{"compound": "AuCuZr2", "space_group": "I4/mmm", "method": "DFT-LDA", "conventional cell volume (8 atoms) [Å³]": 137.9}
{"compound": "Hf2TiOs", "space_group": "P4/mmm", "method": "r2SCAN meta-GGA", "cell volume [Å³]": 73.64, "number of formula units Z": 1}